FeRbH4 (C2/m) by r2SCAN -> mean Bader effective charge Q_B of Rb 0.81 e, mean Bader effective charge Q_B of Fe 0.62 e, mean Bader effective charge Q_B of H -0.36 e
Na4Np3TiS8 (R-3m) by r2SCAN -> net magnetic moment μ 0.8 μB per atom
Pt2CsSe3 (R-3m) by r2SCAN+rVV10 -> density ρ 7.55 g/cm3, energy relative to competing phases -33 meV/atom, cohesive energy per atom 4.28 eV/atom
MoS3 (P2_1/m) by rev-vdW-DF2 -> energy barrier for interlayer sliding 1.89 meV Å⁻², interlayer sliding barrier (at the harder gap if there are two) 1.89 meV Å⁻²